r2SCAN+rVV10 shifted to the HSE06 gap gives monoclinic NbRbOBr<sub>2</sub>Cl<sub>2</sub> (C2) a lowest photon energy with direct absorption coefficient α<sub>dir</sub> ≥ 1 μm⁻¹ of 3.42 eV, a theoretical onset–gap separation (E<sub>onset</sub> − E<sub>gap</sub>) of 0.39 eV, a lowest photon energy with direct absorption coefficient α<sub>dir</sub> ≥ 10 μm⁻¹ of 3.53 eV, an α at 589 nm (direct transitions only) of 0.00 per μm and an ideal solar cell efficiency η (thickness L = 0.5 μm, direct absorption) of 1.6 %.
r2SCAN shifted to the HSE06 gap gives monoclinic MgB<sub>2</sub>S<sub>4</sub>O<sub>16</sub> (C2/c) a lowest photon energy with direct absorption coefficient α<sub>dir</sub> ≥ 1 μm⁻¹ of 9.23 eV, a theoretical onset–gap separation (E<sub>onset</sub> − E<sub>gap</sub>) of 0.72 eV, a lowest photon energy with direct absorption coefficient α<sub>dir</sub> ≥ 10 μm⁻¹ of 9.86 eV, an α at 589 nm (direct transitions only) of 0.00 per μm and an ideal solar cell efficiency η (thickness L = 0.5 μm, direct absorption) of 0.0 %.
r2SCAN+rVV10 shifted to the HSE06 gap predicts that orthorhombic copper(I) dicyanamide (CuC<sub>2</sub>N<sub>3</sub>) (Cmcm) has a lowest photon energy with direct absorption coefficient α<sub>dir</sub> ≥ 1 μm⁻¹ of 3.63 eV, a theoretical onset–gap separation (E<sub>onset</sub> − E<sub>gap</sub>) of 0.23 eV, a lowest photon energy with direct absorption coefficient α<sub>dir</sub> ≥ 10 μm⁻¹ of 3.97 eV, an α at 589 nm (direct transitions only) of 0.00 per μm and an ideal solar cell efficiency η (thickness L = 0.5 μm, direct absorption) of 0.7 %.
r2SCAN+rVV10 shifted to the HSE06 gap predicts that rhombohedral TlNa<sub>2</sub>CsCl<sub>6</sub> (R3) has a lowest photon energy with direct absorption coefficient α<sub>dir</sub> ≥ 1 μm⁻¹ of 3.42 eV, a theoretical onset–gap separation (E<sub>onset</sub> − E<sub>gap</sub>) of 0.03 eV, a lowest photon energy with direct absorption coefficient α<sub>dir</sub> ≥ 10 μm⁻¹ of 3.73 eV, an α at 589 nm (direct transitions only) of 0.00 per μm and an ideal solar cell efficiency η (thickness L = 0.5 μm, direct absorption) of 1.6 %.